Simulation summary

r2SCAN run on Ba1 Ga1 Pd3 [Cm] finished: resistivity–mean free path product along the worst axis = 27.2 ×10⁻¹⁶ Ω m²
r2SCAN run on ε-ZrH2 [I4/mmm] finished: resistivity–mean free path product along the worst axis = 19.8 ×10⁻¹⁶ Ω m²
r2SCAN run on Fe4 Ge2 Tm1 [Pnnm] finished: resistivity–mean free path product along the worst axis = 22.6 ×10⁻¹⁶ Ω m², current spin polarization = 44 %
r2SCAN run on Ti2VCuN [P4/mmm] finished: resistivity–mean free path product along the worst axis = 18.4 ×10⁻¹⁶ Ω m²
r2SCAN run on C1 Cr1 Ge1 Ti1 [P-3m1] finished: resistivity–mean free path product along the worst axis = 43.4 ×10⁻¹⁶ Ω m²
r2SCAN run on Pd3 Pt3 Zn1 [P63/m] finished: resistivity–mean free path product along the worst axis = 14.4 ×10⁻¹⁶ Ω m², current spin polarization = 14 %
r2SCAN run on Ni1 Pa1 Rh2 [P4/mmm] finished: resistivity–mean free path product along the worst axis = 14.8 ×10⁻¹⁶ Ω m², current spin polarization = -1 %
r2SCAN run on Al8 Ba3 Mg3 [Immm] finished: resistivity–mean free path product along the worst axis = 50.6 ×10⁻¹⁶ Ω m²
r2SCAN run on B1 Ga1 La2 Pd6 [Pmmn] finished: resistivity–mean free path product along the worst axis = 27.7 ×10⁻¹⁶ Ω m²
r2SCAN run on Cu1 Mg2 Y2 [Ibam] finished: resistivity–mean free path product along the worst axis = 28.4 ×10⁻¹⁶ Ω m²
r2SCAN run on Mg6Ni2Ga [Immm] finished: resistivity–mean free path product along the worst axis = 19.8 ×10⁻¹⁶ Ω m²
r2SCAN run on In3 Ni2 Rh1 Y3 [P-62m] finished: resistivity–mean free path product along the worst axis = 17.1 ×10⁻¹⁶ Ω m²